Formula; Symmetry; System; Theory; Remark; Result
Ce7FeBr12; R-3, #148; -; r²SCAN+rVV10; -; "Ce–Fe nearest-neighbor distance 2.73 Å; Ce–Br nearest-neighbor distance 3.01 Å"
C7H14N2O4; P-1, #2; chlorine-on-oxygen substitution, 2i site, fractional coordinates 0.37, 0.53, 0.31, in equilibrium with the competing phases the host would decompose into; r²SCAN+rVV10 with HSE06 band edges; -; "formation energy E_f of the defect with charge +1 for a Fermi level at the top of the valence band -1.55 eV; formation energy E_f of the defect with charge 0 for a Fermi level at the top of the valence band 1.89 eV; formation energy E_f of the defect with charge -1 for a Fermi level at the top of the valence band 5.85 eV"
BeF2(10-11) (P3121) on a LiI(100) (Fm-3m) substrate; -; -; r²SCAN+rVV10; -; "work of separation W_sep 0.591 J/m²; d_min (film–substrate) 1.78 Å"
Sc4Co2Au; R-3m; -; DFT-r2SCAN; -; magnitude of the Co spin magnetic moment with spin-orbit coupling 1.08 μB
SrCdGe; Pnma, #62; -; DFT-r2SCAN; -; "fraction of incident sunlight absorbed by an opaque specimen 49 %; T_lum (film thickness 10 nm) 16 %; bandwidth of hyperbolic dispersion 0.00 eV; mean imaginary part of the interband dielectric function from 800 to 2500 nm 11"
La3BeScS7; P63; -; DFT-r2SCAN; -; "u_rms of S along c at 298 K 0.095 Å; root-mean-square displacement of sulfur perpendicular to the c axis at 298 K 0.093 Å"
Mg2InVN4; Pmn21; holes; HSE06+SOC; -; "thermoelectric power (TEP) at 300 K with doping of 1e+18 per cubic centimetre 624 μV K⁻¹; thermoelectric power (TEP) at 300 K with doping of 1e+19 per cubic centimetre 428 μV K⁻¹; thermoelectric power (TEP) at 300 K with doping of 1e+20 per cubic centimetre 246 μV K⁻¹; thermoelectric power (TEP) at 300 K with doping of 1e+21 per cubic centimetre 100 μV K⁻¹"
Sr2CaAl2As4; C2/m, #12; holes; HSE06+SOC; -; "highest power factor normalised by the relaxation time at 300 K 9.1 ×10¹⁰ W/(m K² s); highest power factor normalised by the relaxation time at 600 K 25 ×10¹⁰ W/(m K² s); highest power factor normalised by the relaxation time at 900 K 39 ×10¹⁰ W/(m K² s)"
Zr6SnSi2; P-62m, #189; -; DFT-r2SCAN; -; formation energy per atom -0.72 eV/atom
γ-InSe; R3m, #160; bromine-on-selenium substitution, at (0, 0, 0.28) on Wyckoff site 3a, growth optimized to form this defect; r²SCAN+rVV10 with HSE06 band edges; -; defect formation energy E^f for a mid-gap Fermi level 0.60 eV
Mn3CP; Cmcm, #63; -; r²SCAN+rVV10; -; "ρ 6.36 g/cc; cohesive energy of the solid 4.67 eV/atom; density of states at the Fermi level 0.435 per eV per atom"
YNi5B2; Immm, #71; -; DFT-r2SCAN; -; formation energy per atom -0.43 eV/atom
Ti6FeTe2; P-62m, #189; -; DFT-r2SCAN; -; "n(Ti 3d) per atom summed over filled states 3.1; occupied Ti 3d band centre relative to E_F -1.55 eV; n(Fe 3d) per atom summed over filled states 6.8; occupied Fe 3d band centre relative to E_F -2.24 eV; n(Te 5s) per atom summed over filled states 1.6; occupied Te 5s band centre relative to E_F -13.37 eV"
Zr2Pd2LiAg; Amm2, #38; -; DFT-HSE06; without LO-TO splitting; highest phonon wavenumber at q = 0 (without LO–TO splitting) 460 cm-1
GaSnO(BO3); Pnma; -; r²SCAN shifted to the HSE06 gap; -; "photon energy at which the direct absorption coefficient reaches 1 μm⁻¹ 4.47 eV; theoretical absorption edge offset above E_g 0.50 eV; photon energy at which the direct absorption coefficient reaches 10 μm⁻¹ 4.50 eV; α_direct at λ = 589 nm 0.00 per μm; ideal solar conversion efficiency of a 0.5 micron thick PV cell without phonon-assisted absorption 0.0 %"
SrHgC2O6; R-3, #148; -; DFT-r2SCAN; -; theoretical direct band gap 3.215 eV
Pd8AlGe2; C2/m; -; DFT-r2SCAN; -; "4d-projected local density of states at the Fermi level per eV per palladium atom 0.29; 3p-projected local density of states at the Fermi level per eV per aluminum atom 0.43; 4s-projected local density of states at the Fermi level per eV per germanium atom 0.12; 4p-projected local density of states at the Fermi level per eV per germanium atom 0.43"
Ta14NbMo; Cmmm, #65; -; DFT-r2SCAN; metallic, and in good metals electrons carry most of the heat; "bulk-to-shear modulus ratio 3.10; longitudinal acoustic velocity 4.30 km s⁻¹; transverse wave speed c_T 2.04 km s⁻¹; average speed of sound 2.30 km s⁻¹; Debye temperature 262 K; amorphous limit of the lattice thermal conductivity 0.68 W m-1 K-1"
NaCdPO4; I-4, #82; -1.5% equibiaxial strain in (100); DFT-r2SCAN; -; static dielectric constant κ 5.7
ZrSe4; P21/m, #11; -; r²SCAN+rVV10; -; "ρ 5.14 g/cc; ΔE vs. competing phases 82 meV atom⁻¹; cohesive energy of the solid 4.27 eV/atom; density of states at the Fermi level 0.12 per eV per atom"
CaLaPdSn2; C2/m, #12; -; DFT-r2SCAN; -; "plasma frequency 2.66 eV; r.m.s. Fermi speed 4.08 ×10⁵ m/s; figure of merit ρ_0λ 30.3 ×10⁻¹⁶ Ω m²; minimum plasma frequency 2.26 eV; plasma frequency along the direction where it is highest 3.18 eV; product of resistivity and electron mean free path along the most favourable axis 22.9 ×10⁻¹⁶ Ω m²"
ZrPd2; I4/mmm; -; DFT-r2SCAN; -; minimum optical phonon frequency ω_min at the Γ point (imaginary modes negative) 127.5 cm-1
BiGaRuO6; P42nm, #102; -; DFT-r2SCAN; -; "Bi-projected mean phonon frequency 145 cm-1; Ga-projected mean phonon frequency 211 cm-1; Ru-projected mean phonon frequency 267 cm-1; O-projected mean phonon frequency 438 cm-1"
Sc2GeP; R-3m, #166; -; DFT-r2SCAN; -; density of states at the Fermi level 0.35 per eV per atom
RuNi2Ga3; P4/mmm, #123; -; MACE-MPA-0 (machine-learned potential); -; minimum optical phonon frequency ω_min at the Γ point (imaginary modes negative) 83.87 cm-1
Ta2Nb5V; I4/mmm; -; DFT-r2SCAN; -; "5d-projected local density of states at the Fermi level per eV per tantalum atom 1.09; 4d-projected local density of states at the Fermi level per eV per niobium atom 1.03; 3d-projected local density of states at the Fermi level per eV per vanadium atom 1.14"
monoclinic ZrO2; -; complex formed by a magnesium-on-zirconium substitution and a chlorine-on-oxygen substitution; DFT-r2SCAN; -; "metastable E(3+/2+) - E_VBM 0.15 eV; metastable E(0/1-) - E_VBM 0.25 eV"
BiNb3Te3; P63/m, #176; -; r²SCAN+rVV10; -; "interband ε_2 at 0.5 eV 38; interband ε_2 at 0.75 eV 22; interband ε_2 at 1 eV 13; interband ε_2 at 1.25 eV 11; interband ε_2 at 1.5 eV 13; interband ε_2 at 2 eV 14"
RbPSeS2; Immm; at 300 K; r²SCAN+rVV10; -; "frequency ω at which the normalized cumulative κ_L of 100 nm grains reaches 50% 38 cm-1; frequency ω at which the normalized cumulative κ_L of 100 nm grains reaches 90% 306 cm-1"
Sc4ZrO; C2/c; -; DFT-r2SCAN; -; "C44 47.4 GPa; C55 52.8 GPa; C66 49.2 GPa; C15 4.6 GPa; C25 6.0 GPa; C35 -3.4 GPa"
Sr4Au9In13; P-6m2, #187; -; DFT-r2SCAN; -; "4d-projected local density of states at the Fermi level per eV per strontium atom 0.42; 5d-projected local density of states at the Fermi level per eV per gold atom 0.088; 5s-projected local density of states at the Fermi level per eV per indium atom 0.079; 5p-projected local density of states at the Fermi level per eV per indium atom 0.45"
Li2Tl2PuSe4; C2/m, #12; -; r²SCAN+rVV10; -; mean atomic volume 25.4 Å³ per atom